Computed values

Calculations on hole-type charge carriers in Ba2CaUO6 in P21/c with r²SCAN with spin–orbit coupling yield an absolute Seebeck coefficient S(T = 300 K) at doping level N = 1e+18 cm⁻³ of 743 μV K⁻¹, an absolute Seebeck coefficient S(T = 300 K) at doping level N = 1e+19 cm⁻³ of 545 μV K⁻¹, an absolute Seebeck coefficient S(T = 300 K) at doping level N = 1e+20 cm⁻³ of 347 μV K⁻¹ and an absolute Seebeck coefficient S(T = 300 K) at doping level N = 1e+21 cm⁻³ of 148 μV K⁻¹.